Compound; Symmetry; Method; Remark; Result
InAlSn intermetallic; P3; r²SCAN; -; cell volume V (Z = 24) 1930 Å³
ScMn2Si2; I4/mmm; r²SCAN; doubtful; "cell volume V (10 atoms) 147.0 Å³; volume per atom 14.70 Å³"
BaCaN12; Pm; PET-OMat-S (machine-learned potential); -; "cell volume V 213.7 Å³; number of formula units Z 1"
Ag9In2Sn; P-3m1; WC; -; cell volume V (12 atoms) 216.2 Å³